DFT results

r2SCAN (on a learned potential's structures, which DFT didn't relax again where its forces were small, with any size correction from that potential's own relaxations) run on 4H-BaMnO3 (P63/mmc), ion: H, by: interstitial, directions: 3 finished: Em (H_i, 3D) = 0.67 eV